Cs2MgCoAg2S4 in C222 by r²SCAN → photon energy at which the absorption coefficient reaches 10 μm⁻¹ 3.290 eV, power reflection coefficient at 589 nm 16.14 %, RI at 589 nm 2.321, k at 589 nm 0.202, RI at 193 nm 1.876, k at 193 nm 1.376
KVSe2 in R-3m by r²SCAN → Vzz(K) -2.45 ×10²¹ V/m², asymmetry parameter η of the K EFG tensor 0.00, magnitude of the K quadrupole coupling constant 3.58 MHz, max. NQR freq. (K) 1.79 MHz, Vzz(V) 7.23 ×10²¹ V/m², asymmetry parameter η of the V EFG tensor 0.00
strontium lanthanum cobalt oxide SrLa2Co3O9 in P-1 by r2SCAN+U → DOS at EF 0.074 per eV per atom
titanium indium hydride Ti3InH in Pm-3m by r²SCAN → mean Ti Bader volume 13.2 Å³, mean In Bader volume 26.9 Å³, mean H Bader volume 6.1 Å³
P42/mnm ZnF2(100) on F-43m AlAs(110) by r2SCAN+rVV10 → interfacial work of separation 1.59 J m-2, closest atomic contact across the interface 1.76 Å, interface dipole (ID) -0.73 eV
YAsS in Pnma, holes by r2SCAN + SOC (remark: The undoped crystal's own electrons and holes change the coefficient by 10 μV/K or more up to 10¹⁹ per cm³ at 300 K, up to 10¹⁹ at 600 K and up to 10²⁰ at 900 K, and the second set's often at heavier doping and lower temperature too. Those values, of which some even have their sign reversed, hang on the gap, and on giving electrons and holes the same relaxation time. r2SCAN usually makes a gap too narrow) → S (300 K, doping 1e+18 cm⁻³) -47 μV/K, S (300 K, doping 1e+19 cm⁻³) 107 μV/K
Y-Pt-In compound Y2Pt9In in P4/mmm by r²SCAN → average Bader charge of Y 1.80 e, average Bader charge of Pt -0.53 e, average Bader charge of In 1.13 e
TaAs(103) (I41md)/Ru(0001) (P63/mmc) by r2SCAN+rVV10 → interfacial work of separation 3.75 J m-2, closest atomic contact across the interface 2.39 Å, contact potential Vc -0.237 eV
HInO2 in P213, v_H[0], 64-atom supercell by TM → computed maximum bandgap in the neighbourhood of the Fermi energy 1.397 eV, computed HOMO-LUMO gap 1.397 eV; vs experiment: undoped HInO2 (phase not stated): band gap = 3.7 eV
C14H40N12O12Pt2 in P-1 by r2SCAN+rVV10 → shortest N–H distance 1.02 Å, shortest C–H distance 1.09 Å, shortest O–N distance 1.24 Å, shortest Pt–N distance 2.02 Å
hexagonal MgB2, p-type carriers by HSE06 + SOC → maximum S²σ/τ at 300 K 0.81 ×10¹⁰ W/(m K² s), maximum S²σ/τ at 600 K 3.1 ×10¹⁰ W/(m K² s), maximum S²σ/τ at 900 K 6.6 ×10¹⁰ W/(m K² s)
SnO in P63mc by r2SCAN, of the electrons alone, at long wavelengths → linear birefringence 0.943, refractive index n 2.531; vs experiment: SnO (P4/nmm): refractive index = 2.78 (at 589 nm)
La5Co2Ag2 in Cmce by r²SCAN → maximum ρλ over the transport axes 29.0 ×10⁻¹⁶ Ω m²
Y8Ag2Ga, (100) film, about 8 Å thick (on the ordered crystal's own axes), with Li for the outermost Ag by r²SCAN → density of states within about 0.2 eV of the Fermi energy 1.226 states/eV per atom
CeTe2I2 in C2/m by r2SCAN+rVV10 → elastic shear modulus 7 GPa, tensile modulus 16 GPa
InAl3P4 in P-4m2 by LDA (remark: doubtful) → electron band mass 0.33 m₀
CaGeP2O8 in C2/c, (100)-oriented surface, outermost layer a half-occupied layer of Ca, subsurface O, from the bulk band edges by r²SCAN → VBM depth below vacuum 5.1 eV
MoP2O7 in C2/c by HSE → max abs(m) in Mo atomic spheres 1.11 Bohr magnetons
Ti-Mn compound Ti5Mn4 in P-31m, double counting: fixed, bands: pbesol, kelvin: 600 by PBEsol+DMFT at 600 K with a fixed double counting, paramagnetic → PM-state E_gap (DMFT) 0.0 eV, DMFT quasiparticle mass enhancement m*/mb 1.33, Sommerfeld constant per formula unit calculated within DMFT 30.2 mJ/(mol K²), largest persistent on-site moment along one axis in the paramagnetic DMFT solution 0.41 Bohr magnetons, largest single-axis instantaneous local moment from dynamical mean-field theory 1.96 Bohr magnetons
ordered AuBr0.5I0.5 in P-421m, P = 0.5 GPa by rVV10 (remark: without LO-TO splitting) → highest Γ-point phonon frequency 215 cm-1
B-Nb2O5 in C2/c, Cr on Nb's site by r2SCAN with HSE06 band edges → zero-phonon energy for hole capture at a centre of charge -1 2.24 eV, lattice relaxation energy for hole capture by the -1 charge state 0.79 eV, average phonon energy ⟨ħω⟩ for hole trapping at a defect of charge -1 77 meV, Huang–Rhys factor (lower bound) for hole capture in the -1 charge state 10.2, classical hole capture barrier from the configuration coordinate diagram (initial charge -1) 0.67 eV, emission peak energy for radiative hole capture in charge state -1 1.46 eV
SrHfO3 in Pnma by r²SCAN → unit-cell parameter a 5.798 Å, cell length b 8.164 Å, lattice constant c 5.768 Å; vs experiment: a = 4.069 Å (perovskite, pseudocubic one-formula cell, on the paper's own axes)
Ir3La8AsTe4 in R-3m by r2SCAN+rVV10 → per-atom electron population of the occupied Te(5p) states 4.5, band center ε_5p − EF of occupied Te states -3.15 eV
copper magnesium aluminum oxide CuMg14AlO16 in P4/mmm by r²SCAN → per-atom electron population of the occupied Cu(3d) states 9.9, band center ε_3d − E_VBM of occupied Cu states -1.27 eV, per-atom electron population of the occupied Al(3p) states 0.7, band center ε_3p − E_VBM of occupied Al states -8.16 eV, per-atom electron population of the occupied O(2p) states 5.5, band center ε_2p − E_VBM of occupied O states -6.20 eV
GaBiTeO6 in P312, N_O, in the growth limit that most favours this defect by r2SCAN with HSE06 band edges (remark: further charges may be stable) → formation energy for EF in the middle of the band gap 3.46 eV
Cs6GaSb3 in P21/m by r2SCAN+rVV10 → effective mass of holes at 4° to the ab-plane normal 1.5 m₀, hole mass along the b-axis 1.7 m₀, hole effective mass at 4 degrees from the crystallographic a direction 2.4 m₀
Cu8Hg4Sn4Te15I in Cm by r²SCAN → unit-cell parameter a 26.43 Å, cell length b 8.860 Å, lattice constant c 8.880 Å
Y-Rh-Pt compound YRh2Pt in C2/m, v_Y[0] (16-fold site), 36-atom supercell by r²SCAN → average outward displacement of the defect's nearest neighbors -0.045 Å, greatest distance moved by any host atom 0.309 Å
CaYAgSe3 in P21/m by r2SCAN + SOC (remark: The undoped crystal's own electrons and holes change the coefficient by 10 μV/K or more up to 10¹⁸ per cm³ at 900 K, and the second set's often at heavier doping and lower temperature too. Those values hang on the gap, and on giving electrons and holes the same relaxation time. r2SCAN usually makes a gap too narrow. HSE06 gives these bands a gap of 1.52 eV) → intrinsic S(600 K) along the σ_max axis 47 μV/K, intrinsic S(900 K) along the σ_max axis -6 μV/K, zero-doping Seebeck coefficient at 600 K in the second most conductive principal direction -808 μV/K, zero-doping Seebeck coefficient at 900 K in the second most conductive principal direction -607 μV/K, Seebeck coefficient S of the undoped material at 600 K along the principal axis of lowest conductivity -733 μV/K, Seebeck coefficient S of the undoped material at 900 K along the principal axis of lowest conductivity -434 μV/K
chalcopyrite AgGaSe2 in I-42d, (110) surface, ending in Se over AgGa by r²SCAN → surface energy γ 0.3 J m-2
Ag2ZnSiO4(010) (Pc)/SrO2(001) (I4/mmm) by r2SCAN+rVV10 → interfacial work of separation 0.755 J m-2, closest atomic contact across the interface 2.08 Å, interface dipole (ID) 1.22 eV
potassium actinium protactinium sulfide K3Ac3PaS8 in R-3m by r2SCAN+rVV10 → average Bader charge of K 0.82 e, average Bader charge of Ac 2.07 e, average Bader charge of Pa 2.24 e, average Bader charge of S -1.36 e